First-principles data

Fm-3m ZrB12(111) on Pnnm RuP2(010); r2SCAN+rVV10; d_min (film–substrate): 1.88 angstrom; interfacial dipole energy: 0.22 eV
AuPbTl2Br6 (No. 2); r2SCAN+rVV10 shifted to the HSE06 gap; long-wavelength refractive index: 3.29; optical permittivity ε_opt: 10.8; refractive index at 589 nm: 2.06; long-wavelength birefringence: 2.239; optical anisotropy Δn (589 nm): 1.290; optical absorption edge at 1 μm⁻¹ (direct transitions only): 0.97 eV
cubic ScNiSb(100) on top of tetragonal SnO(001); r2SCAN+rVV10 with HSE06 band edges; valence band offset of ScNiSb with respect to SnO: 0.443 eV; conduction band offset of ScNiSb with respect to SnO: 0.561 eV
Sc2O2S (No. 164); DFT-r2SCAN; Sc root mean square displacement (1D RMSD) at 0 K: 0.041 angstrom; O root mean square displacement (1D RMSD) at 0 K: 0.053 angstrom; S root mean square displacement (1D RMSD) at 0 K: 0.048 angstrom